compound & symmetry & case & theory & Abbe number \\
\hline
AuLu2KO4 & P-3m1 & gap: HSE06, wavelength: 589, thickness: 500 & an independent-particle absorption spectrum (r2SCAN+rVV10, shifted to HSE06's gap) & 16.6 \\